Computed values

NiInO3 [R3c]
functional: r2SCAN+U
ΔE<sub>f</sub>: -1.4 eV per atom

TaHf2S2Se4 [Cm]
functional: DFT (LDA)
ΔE<sub>f</sub>: -1.3 eV per atom

Ba3CaIr2O9 [C2/c]
functional: DFT (r2SCAN)
ΔE<sub>f</sub>: -2.2 eV per atom

In<sub>3</sub>GaSb<sub>4</sub> [I-42m]
functional: hybrid DFT (HSE06)
remark: doubtful: it includes the strain energy of another functional's geometry
ΔE<sub>f</sub>: -0.2 eV per atom

Nb5Ga2Ge [I4/mcm]
functional: DFT (r2SCAN)
ΔE<sub>f</sub>: -0.4 eV per atom

cadmium polonide [F-43m]
functional: HSE06+D3
ΔE<sub>f</sub>: -0.3 eV per atom

Y<sub>3</sub>CoRh [P2<sub>1</sub>/m]
functional: DFT (r2SCAN)
ΔE<sub>f</sub>: -0.4 eV per atom

Ca<sub>2</sub>FeO<sub>3</sub>Cl [P4/nmm]
functional: optB88-vdW
remark: doubtful: it includes the strain energy of another functional's geometry
ΔE<sub>f</sub>: -2.7 eV per atom

Li<sub>2</sub>CoO<sub>2</sub> [P-3m1]
functional: DFT (r2SCAN)
ΔE<sub>f</sub>: -1.6 eV per atom

In<sub>2</sub>Al<sub>2</sub>N<sub>3</sub>As [Pmm2]
functional: DFT (LDA)
remark: doubtful: it includes the strain energy of another functional's geometry
ΔE<sub>f</sub>: -0.6 eV per atom

CsNaZn<sub>2</sub>P<sub>2</sub> [P-3m1]
functional: WC
remark: doubtful: it includes the strain energy of another functional's geometry
ΔE<sub>f</sub>: -0.4 eV per atom

Ni<sub>6</sub>Se [R-3m]
functional: DFT (r2SCAN)
ΔE<sub>f</sub>: 0.1 eV per atom